DFT results

When tetragonal Ca<sub>2</sub>ZrTiN<sub>4</sub> in P4mm, No. 99 is calculated with r2SCAN+SOC, the cell volume V is 117.5 Å³ and the number of atoms in the cell is 8. When monoclinic Ga<sub>2</sub>SeS in Cm, No. 8 is calculated with rev-vdW-DF2 (remark: doubtful: it relaxed to a cell whose proportions differ from the given one's by over 8%), the cell volume V is 185.2 Å³ and the number of atoms in the cell is 8. We ran PBEsol on orthorhombic YF3 in Pnma and found that its cell volume V is 188.8 Å³, its number of formula units Z is 4 and its volume per atom is 11.80 Å³. When cubic IrSn<sub>2</sub> in Fm-3m, No. 225 is calculated with LAK, the cell volume V is 268.1 Å³, the number of atoms in the cell is 12 and the volume per atom is 22.34 Å³. When Ni2AuAl in Pmmn is calculated with r2SCAN, the cell volume V is 102.4 Å³, the number of formula units Z is 2 and the volume per atom is 12.80 Å³. We ran HSE06 on tetragonal TiGeO<sub>4</sub> in I4<sub>1</sub>/amd, No. 141 and found that its cell volume V (Z = 4) is 249.1 Å³. When trigonal silver gallium telluride in P3m1, No. 156 is calculated with r2SCAN, the cell volume V (4 atoms) is 109.2 Å³. We ran r2SCAN on tetragonal CsNa<sub>2</sub>Mn<sub>3</sub>As<sub>3</sub> in P4/nmm, No. 129 and found that its cell volume V (18 atoms) is 444.4 Å³ and its volume per atom is 24.69 Å³. When monoclinic BaAgAuGeS<sub>4</sub> in C2, No. 5 is calculated with r2SCAN, the cell volume V (16 atoms) is 395.5 Å³ and the volume per atom is 24.72 Å³. When hexagonal VBC in P-6m2, No. 187 is calculated with r2SCAN, the cell volume V is 23.24 Å³ and the number of atoms in the cell is 3. We ran r2SCAN+rVV10 on tetragonal Rb<sub>2</sub>PdICl<sub>5</sub> in I4mm, No. 107 and found that its cell volume V (18 atoms) is 506.3 Å³. When rhombohedral Li<sub>2</sub>NbAsO<sub>6</sub> in R3, No. 146 is calculated with PBE, the cell volume V (hexagonal axes, 30 atoms) is 320.5 Å³.